{"compound": "PtPd2Nb", "space_group": "I4/mmm", "method": "PBEsol+DMFT", "electronic heat capacity coefficient [mJ/(mol K²)]": 5.408}
{"compound": "CoYC", "space_group": "P42/mmc", "method": "r²SCAN", "S_vib at 50 K [J/(mol K)]": 4.8, "S_vib at 100 K [J/(mol K)]": 20.1, "S_vib at 200 K [J/(mol K)]": 48.9, "S_vib at 298 K [J/(mol K)]": 71.1, "S_vib at 600 K [J/(mol K)]": 117.0, "S_vib at 1000 K [J/(mol K)]": 153.6}
{"compound": "Ge–Sb–Te–Se glass (47 at.% Ge, 9 at.% Sb, 15 at.% Te and 29 at.% Se)", "method": "r2SCAN+rVV10", "remark": "a learned potential made the glass", "vibrational entropy (300 K) [k_B per atom]": 5.00, "zero-point energy [meV/atom]": 24.8}
{"compound": "Hg2CuAgAsI3", "space_group": "Pmc21", "system": "temperature: 600", "method": "PET-MAD, anharmonic (SCPH), on a structure that the potential relaxed and DFT didn't", "MLIP-based SCPH lattice vibrational free energy at 600 K [meV/atom]": -276.4, "vibrational entropy at 600 K by SCPH in a learned potential [J/(mol K)]": 556.0, "anharmonicity measure σ^A at 600 K without zero-point motion (SCPH, machine-learned potential)": 0.53}